Simulation summary

* ZnTiN2 in Pmc2_1, No. 26: r2SCAN meta-GGA unit cell volume 95.44 Å³, number of formula units Z 2
* NaKInGaF6 in F-43m: rev-vdW-DF2 unit cell volume 594.9 Å³, number of atoms in the cell 40
* Ti2VAu in P4/mmm, No. 123: WC unit cell volume 62.21 Å³, number of atoms in the cell 4
* B2 YIr in Pm-3m, No. 221: PET-OMat (a learned potential that was trained on PBE), at its own relaxed structure and not DFT's unit cell volume (2 atoms) 40.34 Å³
* Pb2Sn2S3Se in P4mm: PET-OMat-S (machine-learned potential) unit cell volume (8 atoms) 215.6 Å³
* ScNi4Ga in Cmmm, No. 65: r2SCAN meta-GGA unit cell volume 156.0 Å³, number of atoms in the cell 12, volume per atom 13.00 Å³
* SbBO3 in P2_1/c, No. 14: r2SCAN meta-GGA unit cell volume 281.8 Å³, number of atoms in the cell 20
* NbN in Fm-3m, No. 225: r2SCAN meta-GGA unit cell volume (Z = 4) 85.84 Å³